Calculated properties

In₂AgNaS₄ (space group P2/m); HSE06; total spin moment: 0.00 μB/formula unit
Ni₃Cr (space group Pmmn); PBE (remark: not the ground state); total spin moment: 0.98 μB/formula unit
GaSc₄Te₃ (space group Pm-3m); r²SCAN+rVV10; total spin moment: 0.00 μB/formula unit
Au₂Pt₂La₇ (space group Imm2); r2SCAN; total spin moment: 1.07 μB/formula unit
Zr₂MoHfS₈ (space group C2/m); revPBE (remark: another spin order may be lower); total spin moment: 1.37 μB/formula unit
InLiSe₂ (space group R-3m); r²SCAN+rVV10; total spin moment: 0.00 μB/formula unit
Cr₃K₄O₆Br₇ (space group P-1); r2SCAN; total spin moment: 3.0 μB/formula unit
LiCr4N5 (space group R-3m); r2SCAN; total spin moment: 0.00 μB/formula unit
Er11Au3 (space group Pnma); r2SCAN (remark: 4f moments left out; the magnetic order is undecided); total spin moment: 2.29 μB/formula unit
Ge2TeSe (space group R-3m); HSE06+D3; total spin moment: 0.00 μB/formula unit
PtCoCrV (space group Pmmm); r2SCAN; total spin moment: 2.71 μB/formula unit
FeCN₂ (space group P6₃/mmc); PBE; total spin moment: 0.00 μB/formula unit
NbLaF₇ (space group Pmmm); r²SCAN+rVV10 (remark: the magnetic order is undecided); total spin moment: 1.00 μB/formula unit
TiAl₃O₆ (space group R32); r2SCAN; total spin moment: 0.00 μB/formula unit
SnIrCoMg (space group F-43m); revTPSS (remark: other calculations of this phase find no net moment); total spin moment: 0.53 μB/formula unit
Ba₇AsS₅ (space group Cmcm); r²SCAN+rVV10; total spin moment: 0.94 μB/formula unit
monoclinic GeAs (space group C2/m); r²SCAN+rVV10; total spin moment: 0.00 μB/formula unit
WNaF₇ (space group R3m); PBE; total spin moment: 0.00 μB/formula unit
antiperovskite Mn3ZnN (space group Pm-3m); r2SCAN; total spin moment: 0.00 μB/formula unit
Ta₂VTiO₈ (space group Imm2); r2SCAN (remark: another spin order may be lower); total spin moment: 3.0 μB/formula unit
CsAu3Te3 (space group Pm-3n); r²SCAN+rVV10; total spin moment: 0.00 μB/formula unit
Zn₁₇Yb₂ (space group R-3m); r2SCAN; total spin moment: 0.00 μB/formula unit
IrInO (space group P-3); r2SCAN; total spin moment: 0.00 μB/formula unit
NbO₂Br (space group Ama2); r²SCAN+rVV10; total spin moment: 0.00 μB/formula unit
PdMnLi₃O₆ (space group C2); r2SCAN; total spin moment: 2.00 μB/formula unit
Ca16Bi31SbO64 (space group Cm); r²SCAN+rVV10; total spin moment: 0.00 μB/formula unit
V2WOs (space group Fm-3m); r2SCAN; total spin moment: 0.00 μB/formula unit
AuPd₂Lu₅ (space group P4/ncc); r2SCAN; total spin moment: 0.00 μB/formula unit
Sr₂₄V₁₅O₆₄P (space group R3m); r2SCAN; total spin moment: 0.00 μB/formula unit
RuPrSi (space group P4/nmm); r2SCAN (remark: 4f moments left out); total spin moment: 0.00 μB/formula unit
PtSc6Cl10 (space group P-1); r²SCAN+rVV10; total spin moment: 0.00 μB/formula unit
Ni₈PtCo₂ (space group C2/m); BEEF-vdW; total spin moment: 8.75 μB/formula unit